First-principles data

Compound & Space group & System & Method & Remark & Result \\
\hline
Ti2N & Pnnm & in the Zr2N lattice & HSE06 & - & D(E) averaged from about 0.2 eV below to about 0.2 eV above EF 0.455 states/eV per atom \\
spinel MgIn2O4 & - & - & r2SCAN & - & mean atoms-in-molecules (AIM) basin volume for Mg 5.7 Å³; mean atoms-in-molecules (AIM) basin volume for In 11.4 Å³; mean atoms-in-molecules (AIM) basin volume for O 15.3 Å³ \\
Mn2RuAg & P4/mmm & - & r2SCAN & - & magnetization M 0.0 μB per atom \\
K6Na3GaSb4 & P6_3/mmc & Na monovacancy & r2SCAN+rVV10 with HSE06 band edges & further charges may be stable & (−/0) CTL above the VBM 0.47 eV; (−/0) CTL below the CBM 0.91 eV \\
Ba2CaNbSe6 & C2/m & - & HSE06 & doubtful: it includes the strain energy of another functional's geometry & formation energy -1.5 eV/atom \\
Ta2Au & P4_2/mnm & (100) facet, outermost layer Au, subsurface 2 Ta & r2SCAN & - & tensile surface stress τ averaged over in-plane directions 1.9 N/m \\
Zn2InCrS5 & P63/mmc & - & r2SCAN+rVV10 & - & ρ_calc 4.21 g cm⁻³; energy relative to the most stable decomposition products 140 meV/atom; cohesive energy per atom 3.62 eV/atom; density of states at the Fermi energy 0.28 per eV per atom \\
Ag2CdSiSeTe3 & Cm & biaxial ε∥ = -2.4%, (100) plane & PET-OMat-S (machine-learned potential) & - & total energy per atom referenced to zero strain 7.542 meV/atom; mean in-plane normal stress in the tension-positive convention -1.615 GPa \\
delafossite CuGaO2 & R-3m & - & r2SCAN & - & percent change in lattice parameter a per 1% change in volume 0.43; percent change in lattice parameter c per 1% change in volume 0.15 \\
RaZrV2O8 & P-3m1 & - & r2SCAN & - & average volume per atom 17 Å³/atom \\
BaPd2GeSb & P4/nmm & - & r2SCAN & - & mean atoms-in-molecules (AIM) basin volume for Ba 25.1 Å³; mean atoms-in-molecules (AIM) basin volume for Pd 21.7 Å³; mean atoms-in-molecules (AIM) basin volume for Ge 19.7 Å³; mean atoms-in-molecules (AIM) basin volume for Sb 25.9 Å³ \\
Fr2LiCeCl6 & Fm-3m & - & HSE06 & - & magnitude of the largest Ce magnetic moment within atomic spheres 0.98 μ_B \\
Y2CSe & R3m & - & r2SCAN & - & Y c-axis RMS displacement at 298 K 0.067 Å; root-mean-square displacement of yttrium perpendicular to the c axis at 298 K 0.070 Å; C c-axis RMS displacement at 298 K 0.080 Å; root-mean-square displacement of carbon perpendicular to the c axis at 298 K 0.083 Å; Se c-axis RMS displacement at 298 K 0.072 Å; root-mean-square displacement of selenium perpendicular to the c axis at 298 K 0.078 Å \\
Sr3ScCrO6 & R-3c & for T = 600 K & r2SCAN+U & - & median group velocity of heat-carrying phonons along the direction of highest thermal conductivity 3.1 km s⁻¹; median τph (heat carriers, highest-κ direction) 1.3 ps \\
CuAu-ordered Ga2AsP & - & Mn dopant on a Ga site & r2SCAN with HSE06 band edges & - & ZPL (e⁻ capture at q = 0) 1.41 eV; relaxation energy for electron capture in charge state 0 0.17 eV; mean energy of the phonons coupled to electron capture by a center of charge 0 28 meV; peak emission energy Eem for electron capture at charge 0 (if radiative) 1.24 eV \\
F-43m AlP(100) on I4/mmm Sr4As2O(001) & - & - & r2SCAN+rVV10 with HSE06 band edges & - & valence-band offset (AlP minus Sr4As2O) -0.92 eV; conduction-band offset (AlP minus Sr4As2O) -0.40 eV \\